Simulation summary

ScAsS3 in Pnma, substitutional neodymium on the scandium site, at the defect's most favorable μ limit | r2SCAN+rVV10 with HSE06 band edges | formation energy with Fermi level in mid gap: 1.10 eV
In2ZnTeSe3 in P1, substitutional magnesium on the indium site, 1a position (0.49, 0.52, 0.0), optimal growth conditions for forming this defect | r2SCAN+rVV10 with HSE06 band edges (remark: further charges may be stable) | formation energy with Fermi level in mid gap: 0.65 eV
U3CdNa4N8 in R-3m, substitutional indium on the cadmium site, at the chemical potentials of the host's decomposition phases | r2SCAN with HSE06 band edges (remark: further charges may be stable) | formation energy with Fermi level in mid gap: -0.34 eV
GaMg2SbN4 in Pmn2_1, substitutional zinc on the gallium site, at the chemical potentials of the host's decomposition phases | r2SCAN with HSE06 band edges | formation energy with Fermi level in mid gap: 1.31 eV
Sr3Ba3Sb2N2 in P6_3/mmc, substitutional carbon on the antimony site, 2a position (0, 0, 0), optimal growth conditions for forming this defect | r2SCAN+rVV10 with HSE06 band edges | formation energy with Fermi level in mid gap: 3.49 eV
Cd3Te2Se in Cc, substitutional fluorine on the selenium site, at the defect's most favorable μ limit | r2SCAN+rVV10 with HSE06 band edges | formation energy with Fermi level in mid gap: 1.04 eV
PrBO3 in Pnma, oxygen interstitial, at the defect's most favorable μ limit | r2SCAN with HSE06 band edges (remark: further charges may be stable) | formation energy with Fermi level in mid gap: 1.24 eV
BiBaBS4 in C2/m, substitutional lead on the bismuth site, at the defect's most favorable μ limit | r2SCAN with HSE06 band edges | formation energy with Fermi level in mid gap: -0.09 eV
RhSbAs in P2_1/c, substitutional tin on the arsenic site, at the defect's most favorable μ limit | r2SCAN with HSE06 band edges | formation energy with Fermi level in mid gap: 0.58 eV
AlZn2AgTe4 in I-42m, zinc on the silver site, at the defect's most favorable μ limit | r2SCAN+rVV10 with HSE06 band edges (remark: further charges may be stable) | formation energy with Fermi level in mid gap: 0.52 eV
AgGeSbO5 in C2/c, germanium on the antimony site, at the defect's most favorable μ limit | r2SCAN with HSE06 band edges (remark: further charges may be stable) | formation energy with Fermi level in mid gap: 1.40 eV
B in Pnnm, interstitial B, in the growth that favours it most | r2SCAN with HSE06 band edges (remark: further charges may be stable) | formation energy with Fermi level in mid gap: 3.70 eV